DFT results

Compound, Symmetry, Functional, Result
ZnSrO₂, No. 166, r2SCAN, cell volume V (hexagonal axes) 226.7 Å³; number of atoms in the cell 12
Mn2Co4NiSiB2, P4/mbm, r2SCAN, cell volume V (Z = 2) 198.8 Å³